crystal & symmetry & method & result \\
\hline
Tl3NpI8 & C222 & r2SCAN+U & mean Bader basin volume (Tl) 31.7 Å³; mean Bader basin volume (Np) 21.5 Å³; mean Bader basin volume (I) 53.5 Å³ \\
intermetallic Pd$_{5}$Zn & Cmmm, #65 & r²SCAN & mean Bader basin volume (Pd) 15.3 Å³; mean Bader basin volume (Zn) 11.0 Å³ \\
intermetallic Li$_{4}$Hg$_{3}$Bi & I4/mmm, #139 & r²SCAN & mean Bader basin volume (Li) 3.8 Å³; mean Bader basin volume (Hg) 33.9 Å³; mean Bader basin volume (Bi) 41.0 Å³ \\
calcium molybdenum oxide CaMo$_{2}$O$_{4}$ & Pmmn, #59 & r2SCAN+U & mean Bader basin volume (Ca) 12.9 Å³; mean Bader basin volume (Mo) 12.2 Å³; mean Bader basin volume (O) 14.2 Å³ \\
scandium rhodium phosphide ScRhP & P2$_{1}$/m, #11 & r²SCAN & mean Bader basin volume (Sc) 10.2 Å³; mean Bader basin volume (Rh) 17.5 Å³; mean Bader basin volume (P) 17.6 Å³ \\
intermetallic Ca$_{5}$InSn$_{4}$ & P4/mmm, #123 & r²SCAN & mean Bader basin volume (Ca) 15.3 Å³; mean Bader basin volume (In) 40.5 Å³; mean Bader basin volume (Sn) 39.9 Å³ \\
strontium silver ruthenium oxide Sr$_{2}$Ag$_{2}$RuO$_{6}$ & C2/m, #12 & r²SCAN & mean Bader basin volume (Ag) 27.4 Å³; mean Bader basin volume (Sr) 17.7 Å³; mean Bader basin volume (Ru) 9.5 Å³; mean Bader basin volume (O) 15.3 Å³ \\
rubidium strontium thorium sulfide Rb$_{2}$SrThS$_{4}$ & P2/m, #10 & r2SCAN+rVV10 & mean Bader basin volume (Rb) 28.6 Å³; mean Bader basin volume (Sr) 18.9 Å³; mean Bader basin volume (Th) 21.4 Å³; mean Bader basin volume (S) 35.8 Å³ \\
intermetallic YMg$_{3}$Pd$_{12}$ & P4/mmm, #123 & r²SCAN & mean Bader basin volume (Y) 13.0 Å³; mean Bader basin volume (Mg) 5.4 Å³; mean Bader basin volume (Pd) 18.5 Å³ \\
lanthanum silver antimonide LaAgSb & P6$_{3}$/mmc, #194 & r2SCAN+rVV10 & mean Bader basin volume (La) 23.5 Å³; mean Bader basin volume (Ag) 22.7 Å³; mean Bader basin volume (Sb) 34.5 Å³ \\
Ti$_{4}$V(PO$_{4}$)$_{6}$ & R$\bar{3}$, #148 & r2SCAN+U & mean Bader basin volume (Ti) 6.8 Å³; mean Bader basin volume (V) 12.0 Å³; mean Bader basin volume (P) 2.8 Å³; mean Bader basin volume (O) 15.7 Å³ \\
sodium barium uranium fluoride Na$_{2}$BaUF$_{8}$ & P1, #1 & r2SCAN+U & mean Bader basin volume (Na) 8.7 Å³; mean Bader basin volume (Ba) 23.5 Å³; mean Bader basin volume (U) 16.0 Å³; mean Bader basin volume (F) 16.5 Å³ \\
erbium cobalt boride Er$_{2}$Co$_{7}$B$_{3}$ & P6/mmm, #191 & r²SCAN & mean Bader basin volume (Er) 13.9 Å³; mean Bader basin volume (Co) 11.9 Å³; mean Bader basin volume (B) 8.2 Å³ \\
Sr2Ir2In3Sn & Cm & r²SCAN & mean Bader basin volume (Sr) 19.4 Å³; mean Bader basin volume (Ir) 27.7 Å³; mean Bader basin volume (In) 24.8 Å³; mean Bader basin volume (Sn) 26.0 Å³ \\
Ge$_{3}$Br$_{5}$F & Cm, #8 & r2SCAN+rVV10 & mean Bader basin volume (Ge) 20.4 Å³; mean Bader basin volume (Br) 37.7 Å³; mean Bader basin volume (F) 17.2 Å³ \\
Th6Mn23-type Yb$_{6}$Fe$_{23}$ & - & r²SCAN & mean Bader basin volume (Yb) 16.5 Å³; mean Bader basin volume (Fe) 14.5 Å³ \\
calcium silver scandium selenide CaAgScSe$_{3}$ & P2$_{1}$/m, #11 & r²SCAN & mean Bader basin volume (Ag) 18.8 Å³; mean Bader basin volume (Ca) 14.4 Å³; mean Bader basin volume (Sc) 10.9 Å³; mean Bader basin volume (Se) 31.3 Å³ \\
samarium aluminum germanide SmAlGe & I4$_{1}$md, #109 & r²SCAN & mean Bader basin volume (Sm) 20.3 Å³; mean Bader basin volume (Al) 13.2 Å³; mean Bader basin volume (Ge) 31.3 Å³ \\
Ag2Au6Si & P-62m & r²SCAN & mean Bader basin volume (Ag) 15.4 Å³; mean Bader basin volume (Au) 19.0 Å³; mean Bader basin volume (Si) 11.6 Å³ \\
francium rhodium fluoride Fr$_{3}$RhF$_{6}$ & Fm$\bar{3}$m, #225 & r²SCAN & mean Bader basin volume (Fr) 39.4 Å³; mean Bader basin volume (Rh) 11.8 Å³; mean Bader basin volume (F) 15.9 Å³ \\
ScMgRhCu & F-43m & r²SCAN & mean Bader basin volume (Sc) 10.5 Å³; mean Bader basin volume (Mg) 5.6 Å³; mean Bader basin volume (Rh) 27.5 Å³; mean Bader basin volume (Cu) 19.9 Å³ \\
potassium sodium titanium bromide KNaTiBr$_{6}$ & P312, #149 & r2SCAN+rVV10 & mean Bader basin volume (K) 22.1 Å³; mean Bader basin volume (Na) 9.3 Å³; mean Bader basin volume (Ti) 9.2 Å³; mean Bader basin volume (Br) 40.6 Å³ \\
yttrium indium telluride Y$_{2}$InTe$_{4}$ & Fd$\bar{3}$m, #227 & r2SCAN+rVV10 & mean Bader basin volume (Y) 16.6 Å³; mean Bader basin volume (In) 28.1 Å³; mean Bader basin volume (Te) 47.7 Å³ \\
Ag2AuAsTe4 & P2/m & r2SCAN+rVV10 & mean Bader basin volume (Ag) 20.6 Å³; mean Bader basin volume (Au) 23.2 Å³; mean Bader basin volume (As) 20.8 Å³; mean Bader basin volume (Te) 29.1 Å³ \\
NaSn$_{3}$SbTe$_{5}$ & R3m, #160 & r2SCAN+rVV10 & mean Bader basin volume (Na) 10.3 Å³; mean Bader basin volume (Sn) 26.1 Å³; mean Bader basin volume (Sb) 25.8 Å³; mean Bader basin volume (Te) 40.7 Å³ \\
intermetallic LaIr$_{2}$Zn$_{2}$ & P4/mmm, #123 & r²SCAN & mean Bader basin volume (La) 20.3 Å³; mean Bader basin volume (Ir) 22.9 Å³; mean Bader basin volume (Zn) 14.2 Å³ \\
α-ZrPt & - & r²SCAN & mean Bader basin volume (Zr) 13.4 Å³; mean Bader basin volume (Pt) 24.9 Å³ \\
intermetallic HfAuGa & P$\bar{6}$m2, #187 & r²SCAN & mean Bader basin volume (Hf) 14.5 Å³; mean Bader basin volume (Au) 23.8 Å³; mean Bader basin volume (Ga) 16.1 Å³ \\
TlPmSiS$_{4}$ & P2$_{1}$/m, #11 & r2SCAN+rVV10 & mean Bader basin volume (Tl) 30.2 Å³; mean Bader basin volume (Pm) 18.3 Å³; mean Bader basin volume (Si) 5.3 Å³; mean Bader basin volume (S) 29.6 Å³ \\
ordered SrPd$_{2}$Sn$_{0.5}$Si$_{1.5}$ & P$\bar{4}$m2, #115 & r²SCAN & mean Bader basin volume (Sr) 17.7 Å³; mean Bader basin volume (Pd) 21.8 Å³; mean Bader basin volume (Sn) 21.1 Å³; mean Bader basin volume (Si) 17.5 Å³ \\
NiAu$_{2}$(NH$_{3}$)$_{2}$(CN)$_{4}$ & C2/c, #15 & r2SCAN+rVV10 & mean Bader basin volume (Ni) 8.7 Å³; mean Bader basin volume (Au) 27.6 Å³; mean Bader basin volume (C) 11.6 Å³; mean Bader basin volume (N) 17.5 Å³; mean Bader basin volume (H) 4.2 Å³ \\
Sr4Au3Bi & I4/mmm & r²SCAN & mean Bader basin volume (Sr) 20.1 Å³; mean Bader basin volume (Au) 37.3 Å³; mean Bader basin volume (Bi) 45.1 Å³ \\